Simulation summary

## ZrAl3-type TlPd3, holes
r²SCAN + SOC results
remark: The undoped crystal's own electrons and holes change the coefficient by 10 μV/K or more up to 10²¹ per cm³ at 300 K, up to 10²¹ at 600 K and up to 10²¹ at 900 K, and the second set's often at heavier doping and lower temperature too. Those values, of which some even have their sign reversed, hang on the overlap, and on giving electrons and holes the same relaxation time
(S²σ/τ)_max at T = 300 K: 0.39 ×10¹⁰ W/(m K² s)
(S²σ/τ)_max at T = 600 K: 0.15 ×10¹⁰ W/(m K² s)

## SnAg4P10 in R3m, electrons
HSE06 + SOC results
(S²σ/τ)_max at T = 300 K: 1.5 ×10¹⁰ W/(m K² s)
(S²σ/τ)_max at T = 600 K: 5.5 ×10¹⁰ W/(m K² s)
(S²σ/τ)_max at T = 900 K: 15 ×10¹⁰ W/(m K² s)

## ReBaH9 in P6_3/mmc, holes
HSE06 + SOC results
(S²σ/τ)_max at T = 900 K: 24 ×10¹⁰ W/(m K² s)

## RuBa2H6 in Fm-3m, holes
HSE06 + SOC results
remark: The holes are so heavy that they may hop rather than move in bands, which the calculation assumes
(S²σ/τ)_max at T = 300 K: 8.1 ×10¹⁰ W/(m K² s)
(S²σ/τ)_max at T = 600 K: 14 ×10¹⁰ W/(m K² s)
(S²σ/τ)_max at T = 900 K: 15 ×10¹⁰ W/(m K² s)

## CdCu2GeSe3S in Cm, electrons
HSE06 + SOC results
maximum PF/τ at 300 K with a Seebeck coefficient of at least 100 μV/K in magnitude: 1.3 ×10¹⁰ W/(m K² s)
maximum PF/τ at 600 K with a Seebeck coefficient of at least 100 μV/K in magnitude: 3.6 ×10¹⁰ W/(m K² s)
maximum PF/τ at 900 K with a Seebeck coefficient of at least 100 μV/K in magnitude: 11 ×10¹⁰ W/(m K² s)

## Ag3LaS3 in R-3, electrons
r²SCAN + SOC results
(S²σ/τ)_max at T = 300 K: 2.1 ×10¹⁰ W/(m K² s)
(S²σ/τ)_max at T = 600 K: 5.8 ×10¹⁰ W/(m K² s)
(S²σ/τ)_max at T = 900 K: 10 ×10¹⁰ W/(m K² s)

## Ca4BaTe5 in C2/m, electrons
HSE06 + SOC results
(S²σ/τ)_max at T = 300 K: 10 ×10¹⁰ W/(m K² s)
(S²σ/τ)_max at T = 600 K: 28 ×10¹⁰ W/(m K² s)
(S²σ/τ)_max at T = 900 K: 46 ×10¹⁰ W/(m K² s)

## Cu2YLaO4 in P-3m1, holes
r²SCAN + SOC results
(S²σ/τ)_max at T = 300 K: 30 ×10¹⁰ W/(m K² s)
(S²σ/τ)_max at T = 600 K: 41 ×10¹⁰ W/(m K² s)
(S²σ/τ)_max at T = 900 K: 40 ×10¹⁰ W/(m K² s)

## ZnIn2Te2S2 in P1, electrons
r²SCAN + SOC results
maximum PF/τ at 300 K with a Seebeck coefficient of at least 100 μV/K in magnitude: 1.6 ×10¹⁰ W/(m K² s)
maximum PF/τ at 600 K with a Seebeck coefficient of at least 100 μV/K in magnitude: 6.0 ×10¹⁰ W/(m K² s)

## Al4CON2 in I-42m, electrons
HSE06 + SOC results
maximum PF/τ at 600 K with a Seebeck coefficient of at least 100 μV/K in magnitude: 7.4 ×10¹⁰ W/(m K² s)
maximum PF/τ at 900 K with a Seebeck coefficient of at least 100 μV/K in magnitude: 15 ×10¹⁰ W/(m K² s)

## SnHgAg2Se2S2 in Fmm2, holes
r²SCAN + SOC results
remark: The undoped crystal's own electrons and holes change the coefficient by 10 μV/K or more up to 10¹⁹ per cm³ at 300 K, up to 10²⁰ at 600 K and up to 10²⁰ at 900 K, and the second set's often at heavier doping and lower temperature too. Those values, of which some even have their sign reversed, hang on the gap, and on giving electrons and holes the same relaxation time. r2SCAN usually makes a gap too narrow. HSE06 gives these bands a gap of 0.59 eV
maximum PF/τ at 300 K with a Seebeck coefficient of at least 100 μV/K in magnitude: 12 ×10¹⁰ W/(m K² s)

## Cu2SrGeS4 in P3_221, electrons
HSE06 + SOC results
(S²σ/τ)_max at T = 300 K: 7.6 ×10¹⁰ W/(m K² s)
(S²σ/τ)_max at T = 600 K: 18 ×10¹⁰ W/(m K² s)
(S²σ/τ)_max at T = 900 K: 25 ×10¹⁰ W/(m K² s)

## PdNdAs in P6_3/mmc, electrons
HSE06 results
(S²σ/τ)_max at T = 300 K: 4.9 ×10¹⁰ W/(m K² s)
(S²σ/τ)_max at T = 600 K: 15 ×10¹⁰ W/(m K² s)
(S²σ/τ)_max at T = 900 K: 21 ×10¹⁰ W/(m K² s)

## gamma-Ge3N4, holes
r²SCAN + SOC results
(S²σ/τ)_max at T = 300 K: 77 ×10¹⁰ W/(m K² s)
(S²σ/τ)_max at T = 600 K: 100 ×10¹⁰ W/(m K² s)
(S²σ/τ)_max at T = 900 K: 110 ×10¹⁰ W/(m K² s)

## CaB2S3O13 in P2_1/m, electrons
HSE06 + SOC results
(S²σ/τ)_max at T = 600 K: 10 ×10¹⁰ W/(m K² s)
(S²σ/τ)_max at T = 900 K: 16 ×10¹⁰ W/(m K² s)

## Bi4Se5S in C2/m, holes
r²SCAN + SOC results
remark: The undoped crystal's own electrons and holes change the coefficient by 10 μV/K or more up to 10²⁰ per cm³ at 300 K, up to 10²¹ at 600 K and up to 10²¹ at 900 K, and the second set's often at heavier doping and lower temperature too. Those values, of which some even have their sign reversed, hang on the overlap, and on giving electrons and holes the same relaxation time. r2SCAN can close a real gap. HSE06 gives these bands a gap of 0.07 eV
maximum PF/τ at 300 K with a Seebeck coefficient of at least 100 μV/K in magnitude: 9.9 ×10¹⁰ W/(m K² s)